{"compound": "RhNb8Ti2", "space_group": "C2/m, no. 12", "method": "r2SCAN", "Ti 3d projected DOS at the Fermi level (states/eV per Ti atom)": 1.65, "Nb 4d projected DOS at the Fermi level (states/eV per Nb atom)": 1.10, "Rh 4d projected DOS at the Fermi level (states/eV per Rh atom)": 0.35}
{"compound": "Zn2AgLa", "space_group": "Fm-3m, no. 225", "method": "r2SCAN", "La 5d projected DOS at the Fermi level (states/eV per La atom)": 0.80, "La 4f projected DOS at the Fermi level (states/eV per La atom)": 0.085, "Ag 4d projected DOS at the Fermi level (states/eV per Ag atom)": 0.054, "Zn 3d projected DOS at the Fermi level (states/eV per Zn atom)": 0.006}
{"compound": "ZrTeS", "space_group": "R3m, no. 160", "method": "r2SCAN+rVV10", "Zr 4d projected DOS at the Fermi level (states/eV per Zr atom)": 0.13, "Te 5s projected DOS at the Fermi level (states/eV per Te atom)": 0.001, "Te 5p projected DOS at the Fermi level (states/eV per Te atom)": 0.022, "S 3p projected DOS at the Fermi level (states/eV per S atom)": 0.035}
{"compound": "Zn15Mg2Sc2", "space_group": "R-3m, no. 166", "method": "r2SCAN", "Sc 3d projected DOS at the Fermi level (states/eV per Sc atom)": 0.97, "Zn 3d projected DOS at the Fermi level (states/eV per Zn atom)": 0.006}
{"compound": "Ga2PtNb", "space_group": "P4/mmm, no. 123", "method": "r2SCAN", "Nb 4d projected DOS at the Fermi level (states/eV per Nb atom)": 1.04, "Pt 5d projected DOS at the Fermi level (states/eV per Pt atom)": 0.44, "Ga 4s projected DOS at the Fermi level (states/eV per Ga atom)": 0.064, "Ga 4p projected DOS at the Fermi level (states/eV per Ga atom)": 0.11}
{"compound": "VFeIrPt", "space_group": "Pmmm", "method": "r2SCAN", "V 3d projected DOS at the Fermi level (states/eV per V atom)": 0.97, "Fe 3d projected DOS at the Fermi level (states/eV per Fe atom)": 0.37, "Ir 5d projected DOS at the Fermi level (states/eV per Ir atom)": 0.29, "Pt 5d projected DOS at the Fermi level (states/eV per Pt atom)": 0.17}
{"compound": "NiRh4ZnAl2", "space_group": "P4/mmm", "method": "r2SCAN", "Ni 3d projected DOS at the Fermi level (states/eV per Ni atom)": 0.90, "Rh 4d projected DOS at the Fermi level (states/eV per Rh atom)": 0.37, "Zn 3d projected DOS at the Fermi level (states/eV per Zn atom)": 0.010, "Al 3p projected DOS at the Fermi level (states/eV per Al atom)": 0.10}
{"compound": "Zn7Au3Rh", "space_group": "Cmcm, no. 63", "method": "r2SCAN", "Rh 4d projected DOS at the Fermi level (states/eV per Rh atom)": 0.42, "Au 5d projected DOS at the Fermi level (states/eV per Au atom)": 0.067, "Zn 3d projected DOS at the Fermi level (states/eV per Zn atom)": 0.007}
{"compound": "Fe2YB2", "space_group": "I4/mmm, no. 139", "method": "r2SCAN", "Y 4d projected DOS at the Fermi level (states/eV per Y atom)": 0.24, "Fe 3d projected DOS at the Fermi level (states/eV per Fe atom)": 0.50, "B 2p projected DOS at the Fermi level (states/eV per B atom)": 0.15}
{"compound": "Sn4AlPt15", "space_group": "P4/mmm, no. 123", "method": "r2SCAN", "Pt 5d projected DOS at the Fermi level (states/eV per Pt atom)": 0.40, "Al 3p projected DOS at the Fermi level (states/eV per Al atom)": 0.020, "Sn 5s projected DOS at the Fermi level (states/eV per Sn atom)": 0.00, "Sn 5p projected DOS at the Fermi level (states/eV per Sn atom)": 0.043}
{"compound": "Au11Ba", "space_group": "I41/amd, no. 141", "method": "r2SCAN", "Ba 5d projected DOS at the Fermi level (states/eV per Ba atom)": 0.38, "Au 5d projected DOS at the Fermi level (states/eV per Au atom)": 0.085}
{"compound": "Nb2AmCs2O7", "space_group": "Cmcm, no. 63", "method": "r2SCAN", "Am 6d projected DOS at the Fermi level (states/eV per Am atom)": 0.038, "Am 5f projected DOS at the Fermi level (states/eV per Am atom)": 2.30, "Nb 4d projected DOS at the Fermi level (states/eV per Nb atom)": 0.26, "O 2p projected DOS at the Fermi level (states/eV per O atom)": 0.024}
{"compound": "Ag6MgSc5", "space_group": "Immm, no. 71", "method": "r2SCAN", "Sc 3d projected DOS at the Fermi level (states/eV per Sc atom)": 1.02, "Ag 4d projected DOS at the Fermi level (states/eV per Ag atom)": 0.064}
{"compound": "AgRaO2", "space_group": "P4/mmm, no. 123", "method": "r2SCAN", "Ag 4d projected DOS at the Fermi level (states/eV per Ag atom)": 0.21, "Ra 6d projected DOS at the Fermi level (states/eV per Ra atom)": 0.007, "O 2p projected DOS at the Fermi level (states/eV per O atom)": 0.17}
{"compound": "In2Cu9Zr", "space_group": "R-3m, no. 166", "method": "r2SCAN", "Zr 4d projected DOS at the Fermi level (states/eV per Zr atom)": 1.67, "Cu 3d projected DOS at the Fermi level (states/eV per Cu atom)": 0.14, "In 5s projected DOS at the Fermi level (states/eV per In atom)": 0.053, "In 5p projected DOS at the Fermi level (states/eV per In atom)": 0.49}
{"compound": "Cu3SnO4", "space_group": "I-42m", "method": "r2SCAN+U", "Cu 3d projected DOS at the Fermi level (states/eV per Cu atom)": 0.34, "Sn 5s projected DOS at the Fermi level (states/eV per Sn atom)": 0.009, "Sn 5p projected DOS at the Fermi level (states/eV per Sn atom)": 0.008, "O 2p projected DOS at the Fermi level (states/eV per O atom)": 0.10}
{"compound": "Mg2Fe3As", "space_group": "R-3m", "method": "r2SCAN", "Fe 3d projected DOS at the Fermi level (states/eV per Fe atom)": 1.02, "As 4s projected DOS at the Fermi level (states/eV per As atom)": 0.054, "As 4p projected DOS at the Fermi level (states/eV per As atom)": 0.18}
{"compound": "Nb5Te4", "space_group": "I4/m", "method": "r2SCAN", "Nb 4d projected DOS at the Fermi level (states/eV per Nb atom)": 0.86, "Te 5s projected DOS at the Fermi level (states/eV per Te atom)": 0.015, "Te 5p projected DOS at the Fermi level (states/eV per Te atom)": 0.12}
{"compound": "BiAg5Pd6", "space_group": "Cmmm, no. 65", "method": "r2SCAN", "Pd 4d projected DOS at the Fermi level (states/eV per Pd atom)": 0.25, "Ag 4d projected DOS at the Fermi level (states/eV per Ag atom)": 0.063, "Bi 6s projected DOS at the Fermi level (states/eV per Bi atom)": 0.10, "Bi 6p projected DOS at the Fermi level (states/eV per Bi atom)": 0.55}
{"compound": "Au4Hf3Ge2", "space_group": "P-62m, no. 189", "method": "r2SCAN", "Hf 5d projected DOS at the Fermi level (states/eV per Hf atom)": 0.53, "Au 5d projected DOS at the Fermi level (states/eV per Au atom)": 0.058, "Ge 4s projected DOS at the Fermi level (states/eV per Ge atom)": 0.004, "Ge 4p projected DOS at the Fermi level (states/eV per Ge atom)": 0.095}
{"compound": "Ni4Fe3", "space_group": "I4/mmm, no. 139", "method": "r2SCAN", "Fe 3d projected DOS at the Fermi level (states/eV per Fe atom)": 0.28, "Ni 3d projected DOS at the Fermi level (states/eV per Ni atom)": 0.91}
{"compound": "MgZn2-type Os2Ce", "method": "r2SCAN", "Ce 5d projected DOS at the Fermi level (states/eV per Ce atom)": 0.40, "Ce 4f projected DOS at the Fermi level (states/eV per Ce atom)": 1.09, "Os 5d projected DOS at the Fermi level (states/eV per Os atom)": 0.69}
{"compound": "MgZr5", "space_group": "Cmmm", "method": "r2SCAN", "Zr 4d projected DOS at the Fermi level (states/eV per Zr atom)": 1.06}
{"compound": "Fe5VTa2B2", "space_group": "P4/mbm, no. 127", "method": "r2SCAN", "Ta 5d projected DOS at the Fermi level (states/eV per Ta atom)": 0.23, "V 3d projected DOS at the Fermi level (states/eV per V atom)": 0.23, "Fe 3d projected DOS at the Fermi level (states/eV per Fe atom)": 0.40, "B 2p projected DOS at the Fermi level (states/eV per B atom)": 0.075}
{"compound": "SnCu2Te4", "space_group": "I-42m, no. 121", "method": "r2SCAN+rVV10", "Cu 3d projected DOS at the Fermi level (states/eV per Cu atom)": 0.33, "Sn 5s projected DOS at the Fermi level (states/eV per Sn atom)": 0.025, "Sn 5p projected DOS at the Fermi level (states/eV per Sn atom)": 0.11, "Te 5s projected DOS at the Fermi level (states/eV per Te atom)": 0.012, "Te 5p projected DOS at the Fermi level (states/eV per Te atom)": 0.71}
{"compound": "Ir3AgO9", "space_group": "P21/m, no. 11", "method": "r2SCAN", "Ag 4d projected DOS at the Fermi level (states/eV per Ag atom)": 0.52, "Ir 5d projected DOS at the Fermi level (states/eV per Ir atom)": 0.98, "O 2p projected DOS at the Fermi level (states/eV per O atom)": 0.40}
{"compound": "PtNi", "space_group": "I4/mmm, no. 139", "method": "r2SCAN", "Ni 3d projected DOS at the Fermi level (states/eV per Ni atom)": 0.93, "Pt 5d projected DOS at the Fermi level (states/eV per Pt atom)": 0.59}
{"compound": "CuNi3La2P4", "space_group": "P-4m2, no. 115", "method": "r2SCAN", "La 5d projected DOS at the Fermi level (states/eV per La atom)": 0.20, "La 4f projected DOS at the Fermi level (states/eV per La atom)": 0.074, "Ni 3d projected DOS at the Fermi level (states/eV per Ni atom)": 0.43, "Cu 3d projected DOS at the Fermi level (states/eV per Cu atom)": 0.11, "P 3p projected DOS at the Fermi level (states/eV per P atom)": 0.23}
{"compound": "VPu2K2S6", "space_group": "C2/m, no. 12", "method": "r2SCAN+rVV10", "Pu 6d projected DOS at the Fermi level (states/eV per Pu atom)": 0.031, "Pu 5f projected DOS at the Fermi level (states/eV per Pu atom)": 0.95, "V 3d projected DOS at the Fermi level (states/eV per V atom)": 0.93, "S 3p projected DOS at the Fermi level (states/eV per S atom)": 0.034}
{"compound": "Ca2Pd4Zn5", "space_group": "Fmmm", "method": "r2SCAN", "Ca 3d projected DOS at the Fermi level (states/eV per Ca atom)": 0.35, "Pd 4d projected DOS at the Fermi level (states/eV per Pd atom)": 0.11, "Zn 3d projected DOS at the Fermi level (states/eV per Zn atom)": 0.008}
{"compound": "LaPdAuSn", "space_group": "P-3m1", "method": "r2SCAN", "La 5d projected DOS at the Fermi level (states/eV per La atom)": 0.85, "La 4f projected DOS at the Fermi level (states/eV per La atom)": 0.10, "Pd 4d projected DOS at the Fermi level (states/eV per Pd atom)": 0.29, "Au 5d projected DOS at the Fermi level (states/eV per Au atom)": 0.098, "Sn 5s projected DOS at the Fermi level (states/eV per Sn atom)": 0.036, "Sn 5p projected DOS at the Fermi level (states/eV per Sn atom)": 0.86}
{"compound": "Mo2W3V", "space_group": "Cmmm, no. 65", "method": "r2SCAN", "V 3d projected DOS at the Fermi level (states/eV per V atom)": 0.62, "W 5d projected DOS at the Fermi level (states/eV per W atom)": 0.30, "Mo 4d projected DOS at the Fermi level (states/eV per Mo atom)": 0.36}